## MnNi2Li (Fm-3m)
MACE-MPA-0 (machine-learned potential) results
formation energy from the elements: -0.04 eV/atom

## NiIrZn (C2/m, #12)
r²SCAN results
formation energy from the elements: -0.16 eV/atom

## ZnPd2In (Fm-3m, #225)
rMS-RPBEl results
formation energy from the elements: -0.52 eV/atom

## Li2Fe(AsO4)(CO3) (P21/m)
r²SCAN+U results
formation energy from the elements: -1.80 eV/atom

## FeNi5Pt6 (Cmmm)
r²SCAN results
formation energy from the elements: -0.19 eV/atom

## Ce4Te3S4 (C2)
r²SCAN+rVV10 results
formation energy from the elements: -1.98 eV/atom

## Fe6NiPt (Cmmm)
r²SCAN results
formation energy from the elements: -0.10 eV/atom

## In2GaPSb2 (I-4m2, #119)
mBEEF results
remark: doubtful: it includes the strain energy of another functional's geometry
formation energy from the elements: -0.19 eV/atom